Computed values

| crystal | space group | functional | bulk modulus B_0 [GPa] |
|---|---|---|---|
| cubic ScIrCoGa | No. 216 | BEEF-vdW | 165 |
| VGe2 | P6222 | HSE06 hybrid DFT | 159 |